First-principles data

C4 Hg5 Mo4 Nb2 Pd1 (R-3m) by r²SCAN => E_f -0.13 eV/atom
Ca1 Ga2 I6 (R3) by r2SCAN+rVV10 => E_f -0.97 eV/atom
Au2 Y1 Zn1 (Fm-3m) by r²SCAN => E_f -0.66 eV/atom
Al1 As2 Cs1 K2 (Ibam) by r2SCAN+rVV10 => E_f -0.64 eV/atom
Ga1 Ni1 Sr1 Zn1 (R3m) by r²SCAN => E_f -0.33 eV/atom
I4 Pd1 Tl2 (P4/mmm) by r2SCAN+rVV10 => E_f -0.50 eV/atom
Cr1 Mn1 Rh2 (Cmmm) by r²SCAN => E_f -0.29 eV/atom
Pm1 S3 Sc1 (Pnma) by r²SCAN => E_f -2.32 eV/atom